DFT results

formula  space group  method  remark  magnetic moment per atom [μB/atom]
Ba₃MnFeO₇H₂  No. 1  r2SCAN+rVV10  -  0.00
VRe2Si2  I4/mmm  DFT-PBEsol  -  0.00
DyRhBi  F-43m  DFT-r2SCAN  4f moments left out  0.00
ZrBe2Ge2  I4/mmm  DFT-PBE  -  0.00
BiMgSrSb  No. 129  r2SCAN+rVV10  -  0.00
Ni₄Fe₈Ce  No. 12  DFT-r2SCAN  -  1.81
Be₁₂Pt  No. 139  r2SCAN+rVV10  -  0.00
SnFeF₄  No. 65  HSEsol  -  0.67